TiNb (Fd3̄m) by BEEF-vdW → volume of the conventional unit cell (Z = 8) 282.7 Å³, volume per atom 17.67 Å³
Ta₂Nb₃P₅ (Immm) by PBEsol → volume of the conventional unit cell 319.4 Å³, number of formula units Z 2, volume per atom 15.97 Å³
CaO₂ (Pnnm) by r2SCAN → volume of the conventional unit cell 74.34 Å³, number of formula units Z 2
Pd₂Cu₃In₂ (C2/m) by r2SCAN → volume of the conventional unit cell (Z = 2) 211.5 Å³, volume per atom 15.11 Å³
Ir₄Pt₄BeSi₃ (P4̄3m) by r2SCAN → volume of the conventional unit cell 175.1 Å³, number of atoms in the cell 12
CaIrPtAl₂ (P4/nmm) by r2SCAN → volume of the conventional unit cell (Z = 2) 183.9 Å³
half-Heusler ZrPtPb by PET-OMAD-S (machine-learned potential) → volume of the conventional unit cell 264.6 Å³, number of atoms in the cell 12, volume per atom 22.05 Å³
Sc₂InAl₃Sb₆ (Pm) by PET-OMat-S (machine-learned potential) → volume of the conventional unit cell 311.1 Å³, number of formula units Z 1